formula	space group	system	theory	result
trigonal MgCdSe$_{2}$	P3m1, No. 156	Mg$_\text{Cd}$ center, under the most favorable growth conditions for the defect	r²SCAN+rVV10 with HSE06 band edges	midgap formation energy -0.01 eV
LiMnGe2O6	C2/c	-	r²SCAN+U shifted to the HSE06 gap	index of refraction at 589 nm almost perpendicular to the ab-plane 1.78; RI at 589 nm (along b) 1.92; refractive index at 589 nm for light polarized at 6° to a 1.94
trigonal In$_{4}$N$_{2}$PAs	P3m1, No. 156	-	DFT (r2SCAN)	atomic volume 21 Å³/atom
tetragonal Ca$_{5}$Pd$_{2}$Au	I4/mcm, No. 140	-	DFT (r2SCAN)	reflectance at 450 nm 49 %; reflectance at 550 nm 60 %; reflectance at 633 nm 64 %; reflectance at 650 nm 64 %